K2CaZrO4 (C2/m) by r2SCAN meta-GGA → unit cell volume (Z = 2) 240.8 Å³
TbNi2O4 (Cmcm) by PBE+U → unit cell volume (28 atoms) 299.9 Å³
B2 TiCo by r2SCAN meta-GGA → unit cell volume 26.68 Å³, number of atoms in the cell 2
PdNiAuIn (Pmmm) by vdW-DF2 → unit cell volume 71.50 Å³, number of formula units Z 1
SrNiIrO6 (P312) by r2SCAN+U → unit cell volume (Z = 1) 117.8 Å³
dipotassium sodium hexafluoroaluminate (Fm-3m) by r2SCAN meta-GGA → unit cell volume (Z = 4) 528.4 Å³
MoTiN2 (P-6m2) by MACE-MPA-0 (machine-learned potential) → unit cell volume 39.07 Å³, number of atoms in the cell 4, volume per atom 9.768 Å³
SrCa2Tl4O9 (R32) by r2SCAN meta-GGA → unit cell volume (hexagonal axes) 740.8 Å³, number of atoms in the cell 48, volume per atom 15.43 Å³
In4GaSb3P2 (Imm2) by DFT (PBE) → unit cell volume (20 atoms) 621.5 Å³
ordered Hf0.5Zr0.5N (P4/mmm) by r2SCAN+rVV10 → unit cell volume 46.88 Å³, number of atoms in the cell 4
3C-SiC (F-43m) by DFT (PBEsol) → unit cell volume (8 atoms) 82.66 Å³, volume per atom 10.33 Å³
RbAgInF6 (C2) by r2SCAN meta-GGA → unit cell volume (18 atoms) 345.4 Å³
beta-lutetium pyrosilicate by CHGNet 0.3.0 (machine-learned potential) → unit cell volume 279.3 Å³, number of atoms in the cell 22
SrZrPt2Zn2 (P-3m1) by DFT-LDA → unit cell volume (6 atoms) 117.2 Å³
Pb3V2O7 (I4/mmm) by r2SCAN meta-GGA → unit cell volume 304.3 Å³, number of formula units Z 2, volume per atom 12.68 Å³
Al3P2As (P3m1) by DFT-LDA → unit cell volume (Z = 1) 125.4 Å³